## Ca₂Sr₂Sb₂S in I4/mmm
DFT-PBEsol results
lowest optical phonon at the zone centre (negative if imaginary): 46.98 cm⁻¹

## α-Pd₃Nb, +3.6% shear, axes [110] and [001]
DFT (r2SCAN) results
lowest optical phonon at the zone centre (negative if imaginary): 140.4 cm⁻¹

## Cr3Mo2WB6 in C2
MACE-MPA-0 (machine-learned potential) results
lowest optical phonon at the zone centre (negative if imaginary): 162.2 cm⁻¹

## Al₂IrRu₂Ti in Cmmm
DFT (r2SCAN) results
lowest optical phonon at the zone centre (negative if imaginary): 122.1 cm⁻¹